Simulation summary

Compound	Symmetry	Method	Result
C8H12ClNO2	Cc	r²SCAN+rVV10	average C Bader charge 0.14 e; average H Bader charge 0.28 e; average O Bader charge -1.22 e; average N Bader charge -1.24 e; average Cl Bader charge -0.76 e
CaSb3F15	P212121	r2SCAN meta-GGA	average Ca Bader charge 1.75 e; average Sb Bader charge 3.04 e; average F Bader charge -0.72 e
Co₅InGa₄	P4/mmm	r2SCAN meta-GGA	average Co Bader charge -0.31 e; average In Bader charge 0.32 e; average Ga Bader charge 0.31 e
Al	Pm-3n	r2SCAN meta-GGA	average Al Bader charge 0.00 e
Y3Zr2NbN6	C2/m	r2SCAN meta-GGA	average Y Bader charge 1.82 e; average Zr Bader charge 2.13 e; average Nb Bader charge 1.84 e; average N Bader charge -1.93 e
Cs₂Ga₂O(BO₃)₂	P2₁/c	r2SCAN meta-GGA	average Cs Bader charge 0.88 e; average Ga Bader charge 1.97 e; average B Bader charge 2.41 e; average O Bader charge -1.51 e
TlScCl₄	P2/c	r²SCAN+rVV10	average Tl Bader charge 0.79 e; average Sc Bader charge 2.01 e; average Cl Bader charge -0.70 e
Sc₂IrAg	Fm3̄m	r2SCAN meta-GGA	average Sc Bader charge 1.60 e; average Ir Bader charge -2.24 e; average Ag Bader charge -0.95 e
BaTeS3	Pnma	r²SCAN+rVV10	average Ba Bader charge 1.55 e; average Te Bader charge 1.17 e; average S Bader charge -0.91 e
La3Bi2Se	P-3m1	r²SCAN+rVV10	average La Bader charge 1.55 e; average Bi Bader charge -1.58 e; average Se Bader charge -1.49 e
Ba₂Au₃Zn₄In	P4̄m2	r2SCAN meta-GGA	average Ba Bader charge 1.30 e; average Au Bader charge -1.03 e; average Zn Bader charge 0.13 e; average In Bader charge -0.06 e
Sr2BiGaS5	Cmc21	r²SCAN+rVV10	average Sr Bader charge 1.55 e; average Bi Bader charge 1.35 e; average Ga Bader charge 1.26 e; average S Bader charge -1.14 e
Ta2Nb5Cr	Pbam	r2SCAN meta-GGA	average Ta Bader charge -0.10 e; average Nb Bader charge 0.08 e; average Cr Bader charge -0.21 e
Sc6RuSb2	P-62m	r2SCAN meta-GGA	average Sc Bader charge 1.34 e; average Ru Bader charge -3.71 e; average Sb Bader charge -2.17 e
Ir₂FeGa	P4/mmm	r2SCAN meta-GGA	average Ir Bader charge -0.86 e; average Fe Bader charge 0.86 e; average Ga Bader charge 0.85 e
TiTaB₂	Amm2	r2SCAN meta-GGA	average Ti Bader charge 1.40 e; average Ta Bader charge 1.00 e; average B Bader charge -1.20 e
CoRu₇	P6̄m2	r2SCAN meta-GGA	average Co Bader charge 0.19 e; average Ru Bader charge -0.03 e
Ba4YFe3O12	P-1	r²SCAN+U	average Ba Bader charge 1.61 e; average Y Bader charge 2.20 e; average Fe Bader charge 1.92 e; average O Bader charge -1.20 e
Sr4Pd2Zn	Cm	r2SCAN meta-GGA	average Sr Bader charge 1.18 e; average Pd Bader charge -1.72 e; average Zn Bader charge -1.29 e
TbYO₂Te	P2₁/m	r2SCAN meta-GGA	average Tb Bader charge 2.08 e; average Y Bader charge 2.13 e; average O Bader charge -1.42 e; average Te Bader charge -1.36 e
LaRh₃B₂	P6/mmm	r2SCAN meta-GGA	average La Bader charge 1.49 e; average Rh Bader charge -0.41 e; average B Bader charge -0.14 e
Hf2Al3Ge2	C2/m	r2SCAN meta-GGA	average Hf Bader charge 1.11 e; average Al Bader charge 0.26 e; average Ge Bader charge -1.51 e
CaGeP₂	I4̄2d	r2SCAN meta-GGA	average Ca Bader charge 1.49 e; average Ge Bader charge 0.76 e; average P Bader charge -1.13 e
La3NiAu3	Imm2	r2SCAN meta-GGA	average La Bader charge 1.50 e; average Ni Bader charge -0.56 e; average Au Bader charge -1.32 e